crystal & symmetry & case & theory & remark & result \\
\hline
InAl2P3 & C2/m & at 1.5 GPa & DFT (LDA) & doubtful & harmonic mean of the directional hole effective masses 0.323 m_0 \\
monoclinic Y4S2TeSeH4 & C2/m & - & DFT-PBEsol & - & harmonic mean of the directional hole effective masses 0.211 m_0; Hill shear modulus 68.96 GPa; E_Hill 164.5 GPa; Poisson's ratio (Hill) 0.193; polycrystalline longitudinal elastic wave velocity vl 5.766 km s⁻¹ \\
triclinic Zn4Sn3GeN8 & P1 & - & DFT-r2SCAN & - & harmonic mean of the directional hole effective masses 0.307 m_0; frequency of the highest optical mode at Γ in the computed cell 706.5 cm^-1; formation energy referenced to the Pna21 phases of ZnGeN2 and ZnSnN2 9.812 meV/atom \\
trigonal strontium arsenide (Sr3As2) & P-3m1 & - & DFT-r2SCAN & doubtful: it relaxed to a cell whose proportions differ from the given one's by over 8% & harmonic mean of the directional hole effective masses 0.444 m_0; Hill shear modulus 11.86 GPa; E_Hill 30.66 GPa; elastic modulus C11 66.48 GPa; elastic modulus C12 30.95 GPa \\
tetragonal MgCu2SiSe4 & I-42m & - & DFT-r2SCAN & - & harmonic mean of the directional hole effective masses 0.441 m_0 \\
tetragonal aluminum thiophosphate (AlPS4) & I-4 & - & rev-vdW-DF2 & - & harmonic mean of the directional hole effective masses 0.885 m_0; Hill shear modulus 18.32 GPa; E_Hill 45.31 GPa; elastic modulus C11 51.18 GPa; elastic modulus C12 3.79 GPa \\
triclinic Ba2Se3S & P1 & - & optB88-vdW & - & harmonic mean of the directional hole effective masses 1.179 m_0 \\
monoclinic Pb2SeO4F2 & C2/c & - & DFT-r2SCAN & - & harmonic mean of the directional hole effective masses 1.244 m_0 \\